Simulation summary

## Y₃NbPd₁₂ (space group P4/mmm)
r2SCAN results
ε″ (interband, 3 eV): 27
ε″ (interband, 5 eV): 9.3

## VCo7 (space group P-6m2)
r2SCAN results
ε″ (interband, 0.5 eV): 67
ε″ (interband, 0.75 eV): 52
ε″ (interband, 1 eV): 43
ε″ (interband, 1.25 eV): 43
ε″ (interband, 1.5 eV): 54
ε″ (interband, 2 eV): 39

## Ba₂Ni₅Ge₄ (space group C2/m)
r2SCAN results
ε″ (interband, 3 eV): 8.8
ε″ (interband, 5 eV): 7.2

## Ca4AgIn12 (space group Im-3m)
r2SCAN results
ε″ (interband, 0.5 eV): 102
ε″ (interband, 0.75 eV): 107
ε″ (interband, 1 eV): 67
ε″ (interband, 1.25 eV): 48
ε″ (interband, 1.5 eV): 32
ε″ (interband, 2 eV): 16

## CaMnC (space group P4/nmm)
r2SCAN+rVV10 results
ε″ (interband, 0.5 eV): 73
ε″ (interband, 0.75 eV): 31
ε″ (interband, 1 eV): 24
ε″ (interband, 1.25 eV): 18
ε″ (interband, 1.5 eV): 16
ε″ (interband, 2 eV): 9.5

## Sc₅MgRu₆ (space group Immm)
r2SCAN results
ε″ (interband, 0.5 eV): 123
ε″ (interband, 0.75 eV): 42
ε″ (interband, 1 eV): 17
ε″ (interband, 1.25 eV): 9.9
ε″ (interband, 1.5 eV): 7.1
ε″ (interband, 2 eV): 5.1

## Mg₂CuN (space group Cmcm)
r2SCAN results
ε″ (interband, 0.5 eV): 15
ε″ (interband, 0.75 eV): 14
ε″ (interband, 1 eV): 19
ε″ (interband, 1.25 eV): 18
ε″ (interband, 1.5 eV): 9.4
ε″ (interband, 2 eV): 9.2

## SrAgAu₂In (space group I-4m2)
r2SCAN results
ε″ (interband, 3 eV): 4.3
ε″ (interband, 5 eV): 4.7

## Sc₂Pt₂Si (space group C2/c)
r2SCAN results
ε″ (interband, 0.5 eV): 77
ε″ (interband, 0.75 eV): 58
ε″ (interband, 1 eV): 35
ε″ (interband, 1.25 eV): 28
ε″ (interband, 1.5 eV): 21
ε″ (interband, 2 eV): 17

## Pt3Sb2 (space group P-3m1)
r2SCAN results
ε″ (interband, 0.5 eV): 68
ε″ (interband, 0.75 eV): 46
ε″ (interband, 1 eV): 37
ε″ (interband, 1.25 eV): 34
ε″ (interband, 1.5 eV): 25
ε″ (interband, 2 eV): 16

## Ba2CuAu6Ga (space group R-3m)
r2SCAN results
ε″ (interband, 0.5 eV): 28
ε″ (interband, 0.75 eV): 29
ε″ (interband, 1 eV): 29
ε″ (interband, 1.25 eV): 24
ε″ (interband, 1.5 eV): 16
ε″ (interband, 2 eV): 17

## Eu₂O₂(SO₄) (space group C2/c)
r2SCAN results
ε″ (interband, 0.5 eV): 3.6
ε″ (interband, 0.75 eV): 4.2
ε″ (interband, 1 eV): 2.2
ε″ (interband, 1.25 eV): 0.85
ε″ (interband, 1.5 eV): 0.69
ε″ (interband, 2 eV): 1.0

## YIrB₄ (space group I4/mmm)
r2SCAN results
ε″ (interband, 0.5 eV): 18
ε″ (interband, 0.75 eV): 21
ε″ (interband, 1 eV): 14
ε″ (interband, 1.25 eV): 14
ε″ (interband, 1.5 eV): 12
ε″ (interband, 2 eV): 14

## MnPt₆In (space group Fm-3m)
r2SCAN results
ε″ (interband, 0.5 eV): 48
ε″ (interband, 0.75 eV): 65
ε″ (interband, 1 eV): 46
ε″ (interband, 1.25 eV): 30
ε″ (interband, 1.5 eV): 30
ε″ (interband, 2 eV): 34

## Ca4RhN (space group C2/c)
r2SCAN results
ε″ (interband, 3 eV): 6.2
ε″ (interband, 5 eV): 3.7

## SrPdAu₂Ge (space group Imm2)
r2SCAN results
ε″ (interband, 3 eV): 7.4
ε″ (interband, 5 eV): 4.7

## V₃Mn₂Rh (space group P4/mmm)
r2SCAN results
ε″ (interband, 3 eV): 20
ε″ (interband, 5 eV): 11

## CrIrBe₄ (space group F-43m)
r2SCAN results
ε″ (interband, 3 eV): 24
ε″ (interband, 5 eV): 9.4

## YZrZn3 (space group Cmcm)
r2SCAN results
ε″ (interband, 3 eV): 8.5
ε″ (interband, 5 eV): 8.9

## Ta4Nb5Ru (space group P4/mmm)
r2SCAN results
ε″ (interband, 3 eV): 18
ε″ (interband, 5 eV): 18

## Au₇GaBi₂ (space group P-4m2)
r2SCAN results
ε″ (interband, 3 eV): 12
ε″ (interband, 5 eV): 5.3

## Sc3Pt2Ga9 (space group Immm)
r2SCAN results
ε″ (interband, 0.5 eV): 32
ε″ (interband, 0.75 eV): 27
ε″ (interband, 1 eV): 31
ε″ (interband, 1.25 eV): 29
ε″ (interband, 1.5 eV): 27
ε″ (interband, 2 eV): 27

## Bi₄As₃ (space group R-3m)
r2SCAN+rVV10 results
ε″ (interband, 0.5 eV): 203
ε″ (interband, 0.75 eV): 115
ε″ (interband, 1 eV): 59
ε″ (interband, 1.25 eV): 61
ε″ (interband, 1.5 eV): 46
ε″ (interband, 2 eV): 20

## Ca₂LaCu₄Ga₂ (space group C2/m)
r2SCAN results
ε″ (interband, 0.5 eV): 84
ε″ (interband, 0.75 eV): 49
ε″ (interband, 1 eV): 35
ε″ (interband, 1.25 eV): 26
ε″ (interband, 1.5 eV): 24
ε″ (interband, 2 eV): 12

## Cu3Ag2Zn4 (space group C2/m)
r2SCAN results
ε″ (interband, 3 eV): 9.6
ε″ (interband, 5 eV): 3.9

## Ca₂CuZn₄Si₃ (space group P-4m2)
r2SCAN results
ε″ (interband, 0.5 eV): 20
ε″ (interband, 0.75 eV): 17
ε″ (interband, 1 eV): 20
ε″ (interband, 1.25 eV): 16
ε″ (interband, 1.5 eV): 16
ε″ (interband, 2 eV): 14

## BaIr₃Ge₂ (space group P6/mmm)
r2SCAN results
ε″ (interband, 0.5 eV): 71
ε″ (interband, 0.75 eV): 36
ε″ (interband, 1 eV): 38
ε″ (interband, 1.25 eV): 21
ε″ (interband, 1.5 eV): 19
ε″ (interband, 2 eV): 15

## Y₂Pt₄Zn₃Ga (space group P-4m2)
r2SCAN results
ε″ (interband, 0.5 eV): 65
ε″ (interband, 0.75 eV): 62
ε″ (interband, 1 eV): 36
ε″ (interband, 1.25 eV): 27
ε″ (interband, 1.5 eV): 19
ε″ (interband, 2 eV): 13

## La2GeS5 (space group Pbam)
r2SCAN results
ε″ (interband, 0.5 eV): 3.9
ε″ (interband, 0.75 eV): 3.7
ε″ (interband, 1 eV): 5.1
ε″ (interband, 1.25 eV): 4.6
ε″ (interband, 1.5 eV): 4.0
ε″ (interband, 2 eV): 4.6

## Cu3Ag (space group C2/m)
r2SCAN results
ε″ (interband, 0.5 eV): 34
ε″ (interband, 0.75 eV): 7.7
ε″ (interband, 1 eV): 2.8
ε″ (interband, 1.25 eV): 1.4
ε″ (interband, 1.5 eV): 0.82
ε″ (interband, 2 eV): 5.7

## CaCuAg (space group P2₁/c)
r2SCAN results
ε″ (interband, 0.5 eV): 74
ε″ (interband, 0.75 eV): 51
ε″ (interband, 1 eV): 34
ε″ (interband, 1.25 eV): 23
ε″ (interband, 1.5 eV): 17
ε″ (interband, 2 eV): 10

## Ti₂PtCu₂AuZn₂ (space group P-4m2)
r2SCAN results
ε″ (interband, 3 eV): 12
ε″ (interband, 5 eV): 9.4